DFT results

Compound	Space group	Case	Functional	Remark	Result
TiNb2Mo6	P-1	(010) surface, 13.3 Å film	SevenNet-l3i5 (machine-learned potential)	-	surface energy 2.41 J/m²
ZnNi₂O₄	I4₁/amd, no. 141	-	r²SCAN+U	-	quadrupole coupling size (Ni) 18.6 MHz; highest NQR line (Ni) 9.44 MHz; field gradient Vzz (O) -4.79 ×10²¹ V/m²; field gradient's asymmetry (O) 0.12; quadrupole coupling size (O) 2.96 MHz; highest NQR line (O) 0.886 MHz
PdRhTe₆	R3̄, no. 148	-	r²SCAN+rVV10	-	colour CIELAB (L*) 85; colour CIELAB (a*) 2; colour CIELAB (b*) 0.00; colour CIELAB (C*) 2
Zn₂SeTe	P3m1, no. 156	-	LDA	-	lowest optical phonon at the zone centre (negative if imaginary) 45.10 cm⁻¹
LaY₂InO	P4/mmm, no. 123	-	r²SCAN	-	shear modulus 42.6 GPa; Young's modulus 108 GPa; Poisson ratio 0.27; density 6.35 g/cm³; hydrostatic bulk modulus 78.7 GPa; universal anisotropy index 0.36
Sc₄Co₇Ge₆(100) surface	Im3̄m, no. 229	a half layer of Sc₄Co₂ termination above Ge	r²SCAN	-	work function 3.26 eV
Sc₂HfSi	P4₂/n, no. 86	-	r²SCAN	-	density 5.95 g/cm³; energy above competing phases 57 meV/atom; cohesive energy 5.28 eV/atom; states at Fermi level 0.85 per eV per atom
Zr₂Si(001) grown on HfN(100)	-	-	r²SCAN+rVV10	-	work of separation 3.39 J/m²; shortest distance across 2.33 Å; contact potential 2.04 eV
Sr₄Sn₄O₁₁	P1, no. 1	hole carriers	r²SCAN+SOC	-	Seebeck coefficient at 300 K (doping 1e+18 per cm³) 540 μV/K; Seebeck coefficient at 300 K (doping 1e+19 per cm³) 343 μV/K; Seebeck coefficient at 300 K (doping 1e+20 per cm³) 155 μV/K; Seebeck coefficient at 300 K (doping 1e+21 per cm³) 25 μV/K
Sr₄GaGe₃	Pmm2, no. 25	-	r²SCAN	-	absorption of a small sphere in water (400 to 700 nm) 12 μm²/μm³; absorption of a small sphere in water (700 to 1350 nm) 5.9 μm²/μm³
Sc₂Pd₄Au₃	C2/m, no. 12	-	r²SCAN	-	mean Bader charge (Sc) 1.69 e; mean Bader charge (Pd) -0.42 e; mean Bader charge (Au) -0.57 e
PtGaSe3	P-3m1	-	r²SCAN+rVV10	-	bulk modulus 39 GPa
NiAs-type CuSn	P63/mmc	-	r²SCAN	-	vibrational free energy (50 K) 23 meV/atom; vibrational free energy (100 K) 18 meV/atom; vibrational free energy (200 K) -7 meV/atom; vibrational free energy (298 K) -42 meV/atom; vibrational free energy (600 K) -196 meV/atom; vibrational free energy (1000 K) -459 meV/atom
YMgAg₄Al₂	R3̄m, no. 166	-	r²SCAN	-	volume 18.6 Å³ per atom
beta′-As2Te3	P21/m	electrons	HSE06	-	highest power factor over relaxation time (300 K) 20 ×10¹⁰ W/(m K² s); highest power factor over relaxation time (600 K) 50 ×10¹⁰ W/(m K² s); highest power factor over relaxation time (900 K) 72 ×10¹⁰ W/(m K² s)
Y₄SiSb₂	I4̄2d, no. 122	-	r²SCAN+rVV10	-	magnetisation 0.12 T; spin polarisation at Fermi level 33 %
HgBHS	R3m	-	HSE06	-	calculated band gap 0.00 eV
CsBr₄	P2₁/c, no. 14	-	HSE06	-	calculated band gap 3.11 eV
PbCd₃Se₃Te	Pmm2, no. 25	+3% biaxial strain in the (010) plane, other dimensions held	B3LYP	-	calculated band gap 2.27 eV
SrAl₂S₄	Fddd, no. 70	Si_Al, site 32h at 0.12 0.26 0.75, in the growth that favours it most	r²SCAN with HSE06 band edges	further charges may be stable	formation energy with Fermi level at valence band top (charge +1) -2.07 eV; formation energy with Fermi level at valence band top (charge 0) 1.67 eV; formation energy with Fermi level at valence band top (charge -1) 4.99 eV; formation energy with Fermi level at valence band top (charge -2) 9.79 eV; formation energy with Fermi level at valence band top (charge -3) 14.50 eV
In2Se3-tet on MoSeTe	-	-	r²SCAN+rVV10	-	binding energy 14.26 meV/Å²; spacing 3.753 Å; interface dipole 0.04 eV
In₂CN₂O₂	P6₃/mmc, no. 194	-	SevenNet-l3i5 (machine-learned potential)	-	lowest optical phonon at the zone centre (negative if imaginary) 25.17 cm⁻¹
Ag₆Zn₂Al	C2/c, no. 15	-	r²SCAN	-	plasma frequency 7.05 eV; rms Fermi velocity 11.6 ×10⁵ m/s; resistivity times mean free path 11.9 ×10⁻¹⁶ Ω m²; lowest plasma frequency 6.75 eV; highest plasma frequency 7.50 eV; resistivity times mean free path along best axis 10.5 ×10⁻¹⁶ Ω m²
Sc₂Au₂Sn	P4/mbm, no. 127	-	r²SCAN	-	electrons per atom (filled shells, Sc 3d) 1.9; band centre from the Fermi level (filled shells, Sc 3d) -2.51 eV; electrons per atom (filled shells, Au 5d) 9.6; band centre from the Fermi level (filled shells, Au 5d) -5.52 eV; electrons per atom (filled shells, Sn 5s) 1.5; band centre from the Fermi level (filled shells, Sn 5s) -7.70 eV